Computed values

At the r²SCAN level, a chemically disordered alloy of Sr₁.₉Ba₁.₁V₂O₈ (space group No. 166) (remark: The cell didn't keep the structure that is given, since the atoms of one kind of site moved 0.17 Å together, so its values are those of a distorted form) shows an average Sr–O bond length of 2.75 Å and an average Ba–O bond length of 2.81 Å.
At the r²SCAN+rVV10 level, a chemically disordered alloy of B₀.₇₅Ga₀.₂₅N (space group No. 194) (remark: The cell didn't keep the structure that is given, since its atoms moved up to 1.3 Å from their sites, so its values are those of a distorted form) shows an average B–N bond length of 1.47 Å and an average Ga–N bond length of 1.83 Å.